Calculated properties

[DFT-PBE] Cu3Au-type Cu3Pd, (111)-oriented surface, 6.3 Å film (remark: doubtful: it includes the strain energy of another functional's geometry): surface energy γ = 1.25 J/m²
[PET-OMAD-S (machine-learned potential)] Sc2OSeTe (space group R3m), (11-20) surface, 3.7 Å film: surface energy γ = 0.52 J/m²
[r²SCAN+rVV10] Nb8Ba3O13 (space group No. 139), (001)-oriented surface: surface energy γ = 0.77 J/m²
[PET-OMat-S+D3(BJ) (machine-learned potential)] MgLiP (space group P-62m), (10-10) surface, 17.0 Å film: surface energy γ = 1.35 J/m²
[bond-order (force field)] cubic CdSe (space group No. 216), (110)-oriented surface, 13.2 Å film: surface energy γ = 0.75 J/m²
[DFT-PBE] rutile GeO2 (space group P42/mnm), (001) surface, 4.3 Å film (remark: doubtful: it includes the strain energy of another functional's geometry): surface energy γ = 1.99 J/m²
[r²SCAN+D4] Cu3Ba2LuO6 (space group No. 123), (101)-oriented surface, 10.9 Å film (remark: doubtful: it includes the strain energy of another functional's geometry): surface energy γ = 1.17 J/m²
[r²SCAN+rVV10] TlRh2P2 (space group No. 139), (001)-oriented surface: surface energy γ = 0.39 J/m²
[SevenNet-0 (machine-learned potential)] Cr2BaAs2 (space group No. 139), (101)-oriented surface, 7.6 Å film (remark: not the ground state): surface energy γ = 0.47 J/m²
[DFT-r2SCAN] CaTa4O11 (space group P6322), (10-10) surface: surface energy γ = 1.30 J/m²
[r²SCAN+rVV10] Ba2CuO2Br (space group R-3m), (10-17) surface: surface energy γ = 0.55 J/m²
[DFT-r2SCAN] xenotime-type LuPO4, (110)-oriented surface, 4.8 Å film: surface energy γ = 1.12 J/m²
[DFT-PBE] GaZrCu2 (space group No. 225), (110)-oriented surface: surface energy γ = 1.39 J/m²
[DFT-PBE] HfPd2 (space group I4/mmm), (110) surface, 12.1 Å film: surface energy γ = 1.45 J/m²
[rev-vdW-DF2] cubic BiNa3, (110)-oriented surface, 5.4 Å film (remark: doubtful: it includes the strain energy of another functional's geometry): surface energy γ = 0.35 J/m²
[DFT-PBEsol] ZnAg3 (space group No. 221), (111)-oriented surface, 6.9 Å film: surface energy γ = 0.99 J/m²